Calculated properties

ZrNi2O4 [P1, no. 1] by r²SCAN+U → volume 10.9 Å³/atom
Hg2CuBS4 [I-4, no. 82] by PBEsol → formation energy -0.28 eV/atom
MnCrB3 [Cmcm, no. 63] by r²SCAN → bulk modulus 233 GPa
Ir2RhV [Ama2, no. 40] by r²SCAN → resistivity times mean free path along worst axis 13.4 ×10⁻¹⁶ Ω m²
V4GeSiN2 [P-6m2], Ga substituting for Ge, 1 in 4 by PBEsol+DMFT → largest lasting moment of a d shell in the paramagnet 0.302 μB, largest instantaneous moment of a d shell 1.852 μB
Ca2SrTe3 [Immm, no. 71], Ca vacancy (V_Ca), in the growth that favours it most by r²SCAN+rVV10 with HSE06 band edges → formation energy with Fermi level at valence band top (charge +2) 1.72 eV, formation energy with Fermi level at valence band top (charge -1) 2.55 eV, formation energy with Fermi level at valence band top (charge -2) 3.10 eV
InHfS2 [R3m] by r²SCAN → states at Fermi level with spin-orbit coupling 0.42 per eV per atom
Nb2MoB6 [P6/mmm] by r²SCAN → shear modulus 191 GPa, Young's modulus 470 GPa, Poisson ratio 0.23, density 7.04 g/cm³, hydrostatic bulk modulus 287 GPa
GaPdTeO6 [C2/c, no. 15], at 300 K by r²SCAN → lattice thermal conductivity within one 100 nm grain (a) 8.4 W/(m K), lattice thermal conductivity within one 100 nm grain (b) 8.0 W/(m K), lattice thermal conductivity within one 100 nm grain (c) 6.3 W/(m K)
BeAg2GeS4 [I-4, no. 82], Ge vacancy (V_Ge) by r²SCAN with HSE06 band edges (remark: further charges may be stable) → transition level above valence band (-2/-4) 2.41 eV, transition level below conduction band (-2/-4) 0.25 eV
ZnCuGe3P5 [P1, no. 1] by r²SCAN+rVV10 → magnetic moment 0.00 μB/atom
LaZn2Ge2 [I4/mmm] by r²SCAN → unscreened plasma energy of free electrons 6.52 eV, least unscreened plasma energy over polarisations 2.89 eV, lowest plasmon 13.62 eV, plasmonic quality −ε1/ε2 at 633 nm 0.34, sunlight absorbed by an opaque piece 33 %, daylight through a 10 nm film 21 %
NaGaS2 [I4/mcm] by HISS → elastic constant C33 115.8 GPa, elastic constant C44 6.43 GPa, highest zone-centre vibration of the computed cell 408.6 cm⁻¹, Poisson's ratio (Hill average) 0.308
Rh3W [Pm-3m, no. 221] by r²SCAN+rVV10 → calculated band gap 0.00 eV
Ba6PS4 [Cmcm, no. 63] by r²SCAN+rVV10 → shear modulus 19.8 GPa, Young's modulus 50.4 GPa, Poisson ratio 0.27, density 4.31 g/cm³, hydrostatic bulk modulus 36.8 GPa, universal anisotropy index 0.43
ammonium dihydrogen phosphate [I-42d, no. 122] by r²SCAN+rVV10 → density 1.89 g/cm³, energy above competing phases 5 meV/atom, cohesive energy 4.10 eV/atom [expt.: density 1.803 g/cm³ (H2_2 tetragonal)]